First-principles data

| Compound | Symmetry | System | Functional | Remark | Phonon-induced electrical resistivity parallel to the basal plane at 300 K [micro-ohm cm] | c-axis electron-phonon resistivity at 300 K [micro-ohm cm] | λe-ph | Electron mean free path λ (300 K) [nm] | measured |
|---|---|---|---|---|---|---|---|---|---|
| trigonal BaSi2 | - | - | r2SCAN | - | 27.68 | 48.34 | 0.348 | 9.119 | - |
| HfRhP | #189 | - | r2SCAN | doubtful | 235.6 | 178.0 | 0.765 | 2.015 | - |
| V2W3CN4 | #156 | - | r2SCAN | - | 26.96 | 29.46 | 0.561 | 5.268 | - |
| ZrTiCu | #129 | - | r2SCAN | - | 31.01 | 53.71 | 0.448 | 4.966 | - |
| Li5In4 | #164 | - | PBEsol | - | 13.09 | 13.41 | 0.254 | 18.24 | - |
| Ti3GaC2 MAX phase | - | - | r2SCAN | - | 13.51 | 73.79 | 0.226 | 10.42 | - |
| Lu3Sb2S | #164 | in the Sc3Sb2S lattice | PBEsol | - | 21.20 | 39.82 | 0.288 | 9.599 | - |
| Ta3MoN4 | #187 | - | r2SCAN | - | 31.96 | 34.17 | 0.632 | 5.304 | - |
| MoRhAl | #107 | - | r2SCAN | - | 26.67 | 62.38 | 0.508 | 7.869 | - |
| V5MoSi2 | #115 | - | r2SCAN | doubtful | 169.4 | 229.8 | 1.404 | 0.866 | - |
| AuCu3 | #194 | - | PBEsol | - | 4.325 | 2.640 | 0.178 | 26.18 | AuCu3 (Pm-3m): resistivity = 4.6 μΩ cm (ordered, slow cooled from 400 C, before irradiation), resistivity = 4 μΩ cm (atomically ordered); AuCu3 (ordered, Pm-3m): electron–phonon coupling constant = 0.13 (4.2 K, ordered (annealed) alloy, point-contact lambda derived from spectra, point-contact spectroscopy) |
| LaIrGaN | #129 | in the LaPtGaN lattice | r2SCAN | - | 52.72 | 198.1 | 0.777 | 3.430 | - |
| Cu3Ni | #194 | - | PBEsol | - | 3.541 | 3.095 | 0.106 | 25.32 | Cu0.75Ni0.25 (alloy, Fm-3m): resistivity = 30.6 μΩ cm (polycrystal, 293 K, annealed, nominal composition) |